{"compound": "Chevrel Mo₃Se₄", "system": "(101̄1) face", "method": "RPBE", "remark": "relaxed again to a volume 10% larger than its try's", "adsorption energy of CO by RPBE [eV]": -1.12, "adsorption energy of COOH by RPBE [eV]": 0.09, "adsorption energy of CO less that of COOH by RPBE [eV]": -1.21}
{"compound": "CoZn13", "space_group": "C2/m", "method": "RPBE", "remark": "−1.10 eV and −1.63 eV on other faces", "adsorption energy of CO by RPBE [eV]": -0.10}